| Formula | Symmetry | Functional | Remark | Result |
|---|---|---|---|---|
| In5 Mn7 Ta8 | P4̄m2 | r²SCAN | - | unit-cell volume (20 atoms) 340.8 Å³ |
| SnPbPBr | P2/m | PET-OMAD-S (machine-learned potential) | - | unit-cell volume 219.4 Å³; number of atoms in the cell 8; volume per atom 27.42 Å³ |
| Cs6 Ga4 Pt1 S10 | C2/m | r²SCAN | - | unit-cell volume (42 atoms) 1384 Å³ |
| CdZn3Te4 | Amm2 | Stillinger-Weber (force field) | - | unit-cell volume (16 atoms) 475.1 Å³ |
| rhombohedral potassium niobate | R3m | PET-OMat-S+D3(BJ) (machine-learned potential) | - | unit-cell volume (hexagonal axes) 200.1 Å³; number of formula units Z 3 |
| As1 Ga2 In2 Sb3 | R3̄m | r²SCAN | - | unit-cell volume (hexagonal axes) 591.3 Å³; number of atoms in the cell 24 |
| Al1 F6 Pb1 Tl1 | Imma | r²SCAN | - | unit-cell volume (Z = 4) 581.4 Å³; volume per atom 16.15 Å³ |
| Al4 Co2 Cu1 Ir1 | R3̄m | r²SCAN | - | unit-cell volume (hexagonal axes) 294.7 Å³; number of formula units Z 3; volume per atom 12.28 Å³ |
| lead(II) oxide (PbO) | P4/nmm | r²SCAN+rVV10 | - | unit-cell volume (Z = 2) 79.32 Å³ |
| Ti8FeRuPd2 | I4/mmm | r²SCAN | - | unit-cell volume 365.8 Å³; number of formula units Z 2 |
| K1 Rb1 Te1 Zn1 | F4̄3m | GGA-PBEsol | - | unit-cell volume 572.6 Å³; number of formula units Z 4 |
| In1 Np2 Pt2 | P4/mbm | GGA-PBEsol | not the ground state | unit-cell volume (Z = 2) 212.7 Å³ |
| As1 P1 S4 Sc6 | C2/m | GGA-PBEsol | - | unit-cell volume (24 atoms) 424.6 Å³ |
| Al4 Au1 Ni7 | Pm | EAM (force field) | - | unit-cell volume 161.4 Å³; number of atoms in the cell 12; volume per atom 13.45 Å³ |
| zirconium silicate (ZrSiO₄) | Pmmm | rigid-ion Morse (force field) | - | unit-cell volume (12 atoms) 129.2 Å³; volume per atom 10.77 Å³ |
| B1 Ca1 F10 P1 | P6̄2m | PET-MAD-S 1.6 (machine-learned potential) | - | unit-cell volume 465.2 Å³; number of formula units Z 3 |
| BaGa2As2 | P21/c | PET-OMat-S (machine-learned potential) | - | unit-cell volume 538.6 Å³; number of atoms in the cell 20 |
| C1 Hf1 Pb1 Sn1 | Pmm2 | DFT-LDA | - | unit-cell volume 89.09 Å³; number of atoms in the cell 4; volume per atom 22.27 Å³ |
| Se8 Ta1 Ti1 Zr2 | P2/m | vdW-DF2 | - | unit-cell volume 321.9 Å³; number of formula units Z 1 |
| silicon diselenide (SiSe₂) | I4̄2d | PET-OMAD-S (machine-learned potential) | - | unit-cell volume (Z = 4) 304.5 Å³; volume per atom 25.37 Å³ |
| Mg2ZnTe3 | Cmc21 | r²SCAN+rVV10 | - | unit-cell volume (Z = 4) 759.1 Å³ |
| O6 Sc1 Y3 | R3̄ | r²SCAN+U | - | unit-cell volume (hexagonal axes, Z = 6) 846.0 Å³; volume per atom 14.10 Å³ |
| MgNi5P2 | Immm | r²SCAN | - | unit-cell volume (16 atoms) 193.5 Å³; volume per atom 12.09 Å³ |
| Al2 O4 Sn1 | Ama2 | r²SCANh | - | unit-cell volume (Z = 4) 390.9 Å³ |